DFT results

- V4Ru5Ga (P4/mmm): DFT-r2SCAN electronic DOS at the Fermi energy 0.81 per eV per atom
- vanadium monoxide (VO) (Pmmn): r2SCAN+U d(log moment)/d(log volume) 0.37, bulk modulus (K) 178 GPa
- ordered Y3Ag2Al0.5Ga0.5 (I4/mmm): DFT-r2SCAN formation enthalpy -0.4 eV atom⁻¹
- LiSrNiF6 (P-31c): r2SCAN+U bulk-to-shear modulus ratio 2.36, P-wave velocity VP 5.13 km s⁻¹, shear-wave speed cs 2.67 km s⁻¹, average sound speed v_avg 2.99 km s⁻¹, Debye temperature 376 K, κL,min 1.0 W/m·K
- Cu8In6Sn6BiSb3 (Pm): DFT-PBEsol average volume per atom 22 A^3/atom
- Mg14NiVO16 (Pmmm): r2SCAN+U net spin moment 0.0 μB/atom
- ZrPdAu (I4mm): DFT-r2SCAN ρ × λ (worst axis) 17.2 ×10⁻¹⁶ Ω m²
- Bi2Sn6Se9 (Cmcm): r2SCAN+rVV10 Bi–Se nearest-neighbor distance 2.80 Å, Sn–Se nearest-neighbor distance 2.82 Å
- K2CeAlSi4O12 (C2/c): r2SCAN+U bulk-to-shear modulus ratio 1.59, P-wave velocity VP 5.46 km s⁻¹, shear-wave speed cs 3.19 km s⁻¹, average sound speed v_avg 3.54 km s⁻¹, Debye temperature 423 K, κL,min 1.1 W/m·K
- HoTaO4 (P2/c): DFT-r2SCAN (remark: 4f levels left out) calculated electronic band gap 4.6 eV
- CsTl2CdF5 (Immm): r2SCAN+SOC spin splitting ΔEVB 0.00 meV, valence-band spin-splitting strength αv 0.00 eV Å, spin splitting of the conduction band 0.00 meV, conduction-band spin-splitting coefficient α 0.00 eV Å
- Co2PoO3Cl2 (P21/m): r2SCAN+U+rVV10 effective mass of holes in the b direction 1.2 mₑ, c-axis hole mass mh,c 5.3 mₑ, mh* (⊥ bc plane) 38 mₑ
- FeCoB(111) surface (Fmmm): DFT-PBEsol work function Φ 4.6 eV
- CrNi14Sb (P4/mmm): DFT-r2SCAN net spin moment 0.3 μB/atom
- Ta2WCo3Ga2As (C222): DFT-r2SCAN incompressibility 206 GPa
- tantalum tetrachloride (TaCl4) (C2/m): r2SCAN+rVV10 average Ta vibrational frequency ωav 140 cm-1, average Cl vibrational frequency ωav 208 cm-1
- Sb8S3 (R-3m): r2SCAN+rVV10 total solar absorptance of an opaque surface 45 %, visible transmittance T_vis at a film thickness of 10 nm 12 %, hyperbolic bandwidth 0.00 eV, absorptive part ε2 of the interband dielectric function averaged from 800 to 2500 nm 21
- Ba3CoNb2O9 (P-3m1), +4.5% shear strain between [0001] and [11-20]: DFT-PBEsol mean distance to the closest neighbouring atom 2.134 Å, shortest bond length from Nb to its first coordination sphere 1.925 Å, longest Nb–X distance (X = first-shell neighbor) 2.097 Å
- Ba3CaSn2 (Ibam), at 300 K: DFT-r2SCAN median MFP of heat-carrying phonons 18 nm, median phonon group velocity (heat-carrying modes) 1.6 km s⁻¹, median phonon lifetime (heat-carrying modes) 11 ps
- HfCoIn (Cmcm): r2SCAN+SOC orbital magnetic moment of cobalt with spins along c 0.050 μ_B
- C4H3NO3 (P21/c): r2SCAN+rVV10 N 2p electron count per atom (filled states) 3.8, barycentre of the filled part of the N 2p band referenced to the valence band edge Ev -6.56 eV
- LaRu2Al2B (P4/mmm): PET-OMat-S (machine-learned potential) formation enthalpy -0.6 eV atom⁻¹
- LuBi2O4Br (P4/mmm): DFT-r2SCAN splitting of the top two valence bands 0.71 eV
- Y2SiO5(20-1) covered by CaF2(110): r2SCAN+rVV10 with HSE06 band edges Ev(film) - Ev(substrate) -2.88 eV, Ec(film) - Ec(substrate) 0.0516 eV
- Rb2KCeBr6 (P21/c): r2SCAN+U shifted to the HSE06 gap RI (long-wavelength limit) 1.58, optical dielectric constant 2.51, 589 nm refractive index 1.60, long-wavelength Δn 0.004, optical birefringence at 589 nm 0.005, νd 52
- Y4P3S (I4/mmm): DFT-r2SCAN formation enthalpy -2.0 eV atom⁻¹
- magnesite (MgCO3) (R-3c): DFT-HSE06 calculated min. direct gap 7.76 eV
- Ag4CaBi2 (R-3m): vdW-DF-cx (remark: doubtful: it includes the strain energy of another functional's geometry) formation enthalpy -0.2 eV atom⁻¹
- K3IrO4 (I4/mmm): r2SCAN shifted to the HSE06 gap n(E ⊥ c) at 589 nm 2.29, index of refraction along c at a wavelength of 589 nm 1.62
- ScMg2Zn6 (P6/mmm): DFT-r2SCAN ε″ (interband, 3 eV) 12, ε″ (interband, 5 eV) 4.5
- 3R-copper aluminum oxide(11-20) surface, top layer CuAlO2, then CuAlO2: DFT-r2SCAN surface energy 1.6 J m-2
- BaLa5Zn4 (P4/mmm): DFT-r2SCAN Zn 3d electron count per atom (filled states) 9.9, Zn 3d-band center vs. EF (occupied states) -7.15 eV